Q: What does r2SCAN give for K2LiGaF6 (Fm-3m, No. 225)?
A: The conventional cell volume is 497.6 Å³ and the number of formula units Z is 4.

Q: What does HISS give for W2Mo3Ni (Cm, No. 8)?
A: The unit cell volume is 178.5 Å³ and the number of atoms in the cell is 12.

Task: estimate the PBEsol result for Ti2Ru3Sb2 (R3m).
Answer: conventional cell volume (hexagonal axes, Z = 3) 347.0 Å³

Task: estimate the r2SCAN+rVV10 result for Li2InAlTe4 (I-4, No. 82).
Answer: unit cell volume 499.8 Å³ and number of formula units Z 2

Q: What does r2SCAN give for CaAu2Sb (Pmmm, No. 47)?
A: The unit-cell volume (4 atoms) is 93.20 Å³.

Task: estimate the PBE+U result for Ba3SrV4O12 (Pmmm).
Answer: unit cell volume 250.0 Å³ and number of atoms in the cell 20

Task: estimate the r2SCAN+rVV10 result for KRuAs (P4/nmm, No. 129).
Answer: cell volume (6 atoms) 168.8 Å³

Task: estimate the MACE-MPA-0 (machine-learned potential) result for NiSn3P4 (I-42m, No. 121).
Answer: cell volume 366.9 Å³ and number of formula units Z 2

Task: estimate the PBEsol result for MgHgZn2Te4 (Fmm2, No. 42).
Answer: cell volume 982.6 Å³ and number of formula units Z 4

Task: estimate the TM result for cubic Laves phase LaNi2.
Answer: volume of the unit cell 381.7 Å³ and number of atoms in the cell 24

Task: estimate the PBEsol result for MgCd3Se4 (P2_1/m, No. 11).
Answer: unit cell volume 350.4 Å³ and number of formula units Z 2

Task: estimate the optPBE-vdW result for ScPtSn (P6_3mc, No. 186).
Answer: unit-cell volume (6 atoms) 123.7 Å³